We ran DFT-HSE06 on an oxygen self-interstitial (O$_\text{i}$) in Mg$_{2}$O$_{8}$Ti$_{3}$ (space group P6$_{3}$mc) and found that its (0/2−) charge transition level above the VBM is 2.77 eV and its (0/2−) charge transition level below the CBM is 1.62 eV.
We ran r2SCAN+rVV10 with HSE06 band edges on chromium replacing magnesium (Cr$_\text{Mg}$) in AgAlMg$_{2}$Se$_{4}$ (space group I-42m) and found that its (2+/+) charge transition level above the VBM is 0.03 eV, its (2+/+) charge transition level below the CBM is 2.88 eV, its (+/0) charge transition level above the VBM is 0.90 eV, its (+/0) charge transition level below the CBM is 2.01 eV, its (0/−) charge transition level above the VBM is 2.35 eV and its (0/−) charge transition level below the CBM is 0.55 eV.
We ran DFT-HSE06 on the tellurium vacancy (V$_\text{Te}$) in monoclinic gallium telluride (Wyckoff 4i, at 0.34 0 0.32 in direct coordinates) and found that its (2+/0) charge transition level above the VBM is 0.11 eV, its (2+/0) charge transition level below the CBM is 1.57 eV, its (0/−) charge transition level above the VBM is 0.93 eV, its (0/−) charge transition level below the CBM is 0.75 eV, its (−/2−) charge transition level above the VBM is 1.17 eV and its (−/2−) charge transition level below the CBM is 0.51 eV.
When Fe on Ta's site in Sr3Ta6Si4O26 (space group P-62m) is calculated with r2SCAN with HSE06 band edges (remark: further charges may be stable), the (2−/3−) charge transition level above the VBM is 4.23 eV.
When neodymium replacing barium (Nd$_\text{Ba}$) in Ba$_{6}$Nb$_{4}$O$_{18}$Sn (space group R-3m) (6c site (0, 0, 0.09)) is calculated with DFT-HSE06 (remark: further charges may be stable; 4f levels left out), the (+/0) charge transition level above the VBM is 4.05 eV and the (+/0) charge transition level below the CBM is 0.71 eV.
We ran DFT-HSE06 on Cr on Cd's site in zinc-blende CdTe (space group F-43m) and found that its (+/0) charge transition level above the VBM is 0.10 eV, its (+/0) charge transition level below the CBM is 1.47 eV, its (0/−) charge transition level above the VBM is 1.33 eV and its (0/−) charge transition level below the CBM is 0.24 eV. In experiments on CdTe (F-43m), the defect level above the valence band is 1.3 eV (for Cr, single acceptor (0/-)).
When vanadium replacing tin in As$_{4}$BeMgSn$_{2}$ (space group I-4) (Wyck. 2d, x/a = 0, y/b = 0.5, z/c = 0.75) is calculated with r2SCAN+rVV10 with HSE06 band edges, the (+/0) charge transition level above the VBM is 0.02 eV, the (+/0) charge transition level below the CBM is 1.25 eV, the (0/−) charge transition level above the VBM is 0.35 eV and the (0/−) charge transition level below the CBM is 0.92 eV.
When the calcium-carbon pair (Ca$_\text{Al}$–C$_\text{Al}$) in α-alumina is calculated with DFT-r2SCAN, the (+/0) charge transition level above the VBM is 0.37 eV, the (0/−) charge transition level above the VBM is 4.32 eV, the (−/2−) charge transition level above the VBM is 4.55 eV and the (2−/3−) charge transition level above the VBM is 5.46 eV.
We ran r2SCAN with HSE06 band edges on silicon replacing arsenic (Si$_\text{As}$) in AsIrSb (space group P2$_{1}$/c) and found that its (0/−) charge transition level above the VBM is 0.01 eV and its (0/−) charge transition level below the CBM is 1.27 eV.
When fluorine replacing oxygen (F$_\text{O}$) in mercury(II) hydroxide nitrate (space group P2$_{1}$/c) (4e site (0.11, 0.63, 0.9)) is calculated with r2SCAN+rVV10 with HSE06 band edges, the (+/−) charge transition level above the VBM is 2.40 eV and the (+/−) charge transition level below the CBM is 1.39 eV.
We ran r2SCAN with HSE06 band edges on an erbium self-interstitial (Er$_\text{i}$) in ErKO$_{2}$ (space group R-3m) (remark: further charges may be stable; 4f levels left out) and found that its (3+/2+) charge transition level above the VBM is 4.24 eV, its (3+/2+) charge transition level below the CBM is 1.40 eV, its (2+/+) charge transition level above the VBM is 4.70 eV and its (2+/+) charge transition level below the CBM is 0.94 eV.
When the lanthanum-indium pair (La$_\text{Hf}$–In$_\text{Hf}$) in monoclinic hafnium oxide is calculated with PBE0 (remark: the host may rearrange around In_Hf–La_Hf(0)), the (0/2−) charge transition level above the VBM is 1.70 eV.
We ran r2SCAN with HSE06 band edges on fluorine replacing oxygen (F$_\text{O}$) in stillwellite-type barium borophosphate (6c site (0.14, 0.57, 0.7)) (remark: further charges may be stable) and found that its (+/−) charge transition level above the VBM is 4.29 eV and its (+/−) charge transition level below the CBM is 3.25 eV.
We ran DFT-HSE06 on germanium replacing phosphorus (Ge$_\text{P}$) in α-cadmium diphosphide (Wyckoff site 4a, x = 0.12, y = 0.44, z = 0.35) and found that its (+/0) charge transition level above the VBM is 0.17 eV, its (+/0) charge transition level below the CBM is 1.94 eV, its (0/−) charge transition level above the VBM is 0.72 eV and its (0/−) charge transition level below the CBM is 1.40 eV.
We ran DFT-HSE06 on a barium self-interstitial (Ba$_\text{i}$) in Ba$_{4}$O$_{10}$Ti$_{3}$ (space group Fmm2) (remark: further charges may be stable) and found that its (2+/+) charge transition level above the VBM is 3.43 eV and its (2+/+) charge transition level below the CBM is 0.42 eV.
We ran DD-RSH-CAM on lithium replacing strontium (Li$_\text{Sr}$) in Ba$_{2}$O$_{6}$SeSr (space group Fm-3m) and found that its (+/0) charge transition level above the VBM is 1.56 eV, its (+/0) charge transition level below the CBM is 4.69 eV, its (0/−) charge transition level above the VBM is 1.88 eV and its (0/−) charge transition level below the CBM is 4.37 eV.
We ran DFT-HSE06 on nickel replacing lithium (Ni$_\text{Li}$) in lithium indium diselenide (space group Pna2$_{1}$) and found that its (+/0) charge transition level above the VBM is 1.48 eV and its (+/0) charge transition level below the CBM is 1.17 eV.
We ran r2SCAN with HSE06 band edges on the selenium vacancy (V$_\text{Se}$) in thorium oxyselenide (space group P4/nmm) (remark: further charges may be stable) and found that its (2+/+) charge transition level above the VBM is 1.52 eV and its (2+/+) charge transition level below the CBM is 0.09 eV.
When an oxygen self-interstitial (O$_\text{i}$) in O$_{12}$Sc$_{6}$W (space group R-3) is calculated with DFT-HSE06, the (2+/+) charge transition level above the VBM is 0.18 eV, the (2+/+) charge transition level below the CBM is 4.48 eV, the (+/0) charge transition level above the VBM is 0.96 eV, the (+/0) charge transition level below the CBM is 3.70 eV, the (0/2−) charge transition level above the VBM is 2.14 eV and the (0/2−) charge transition level below the CBM is 2.52 eV.
When antisite sulfur on the tellurium sublattice (S$_\text{Te}$) in Ga$_{2}$S$_{2}$Te (space group I4$_{1}$md) is calculated with r2SCAN+rVV10 with HSE06 band edges (remark: further charges may be stable), the (+/0) charge transition level above the VBM is 0.12 eV and the (+/0) charge transition level below the CBM is 2.90 eV.
We ran DFT-HSE06 on an aluminum self-interstitial (Al$_\text{i}$) in Al$_{4}$BaO$_{7}$ (space group Pmn2$_{1}$) (remark: further charges may be stable) and found that its (3+/2+) charge transition level above the VBM is 2.78 eV, its (3+/2+) charge transition level below the CBM is 3.28 eV, its (2+/+) charge transition level above the VBM is 4.18 eV, its (2+/+) charge transition level below the CBM is 1.88 eV, its (+/0) charge transition level above the VBM is 6.01 eV and its (+/0) charge transition level below the CBM is 0.05 eV.
When antisite chlorine on the nitrogen sublattice (Cl$_\text{N}$) in CClLaN$_{2}$ (space group P2$_{1}$/m) (2e site (0.12, 0.25, 0.88)) is calculated with DD-RSH-CAM, the (0/2−) charge transition level above the VBM is 4.45 eV, the (0/2−) charge transition level below the CBM is 1.11 eV, the (2−/4−) charge transition level above the VBM is 4.79 eV and the (2−/4−) charge transition level below the CBM is 0.77 eV.
We ran r2SCAN with HSE06 band edges on Si on As's site in HoAsO4 (space group I41/amd) (remark: further charges may be stable; 4f levels left out) and found that its (0/−) charge transition level above the VBM is 1.83 eV and its (0/−) charge transition level below the CBM is 4.24 eV.
When yttrium replacing strontium (Y$_\text{Sr}$) in AsLaSeSr (space group R3m) is calculated with DFT-HSE06, the (+/0) charge transition level above the VBM is 1.35 eV and the (+/0) charge transition level below the CBM is 0.02 eV.
When nitrogen replacing oxygen (N$_\text{O}$) in K2NiF4-type calcium orthogermanate (space group I4/mmm) (4c site (0, 0.5, 0)) is calculated with DFT-HSE06, the (0/−) charge transition level above the VBM is 1.94 eV and the (0/−) charge transition level below the CBM is 3.15 eV.
We ran DFT-HSE06 on Y vacancy in YScSe3 (space group C2/m) and found that its (−/3−) charge transition level above the VBM is 0.97 eV and its (−/3−) charge transition level below the CBM is 0.47 eV.
We ran r2SCAN with HSE06 band edges on interstitial O in Ba4Nb2TeO12 (space group R3m) (remark: further charges may be stable) and found that its (+/0) charge transition level above the VBM is 1.21 eV, its (+/0) charge transition level below the CBM is 3.22 eV, its (0/2−) charge transition level above the VBM is 2.53 eV and its (0/2−) charge transition level below the CBM is 1.90 eV.
When Te vacancy in Cd2ZnTe2Se (space group Cmc21) is calculated with DD-RSH-CAM, the (2+/0) charge transition level above the VBM is 1.07 eV and the (2+/0) charge transition level below the CBM is 1.14 eV.
We ran DD-RSH-CAM on fluorine replacing oxygen (F$_\text{O}$) in mazorite (barium phosphate) (6c site (0, 0, 0.33)) and found that its (+/−) charge transition level above the VBM is 6.33 eV and its (+/−) charge transition level below the CBM is 2.72 eV.
We ran DD-RSH-CAM on the antimony vacancy (V$_\text{Sb}$) in alpha-magnesium silver antimonide (remark: further charges may be stable) and found that its (+/0) charge transition level above the VBM is 0.15 eV and its (+/0) charge transition level below the CBM is 0.00 eV.
When B on La's site in amorphous La2O3 (mean over sites) is calculated with DFT-HSE06 (remark: this method failed its lab check; a learned potential made the glass; the carrier often lies away from the defect), the (+/0) charge transition level above the VBM is 0.72 eV, the (+/0) charge transition level below the CBM is 4.04 eV, the (0/−) charge transition level above the VBM is 4.03 eV and the (0/−) charge transition level below the CBM is 0.72 eV.
We ran r2SCAN with HSE06 band edges on tin replacing indium (Sn$_\text{In}$) in chalcopyrite copper indium sulfide (space group I-42d) and found that its (+/0) charge transition level above the VBM is 1.14 eV and its (+/0) charge transition level below the CBM is 0.05 eV.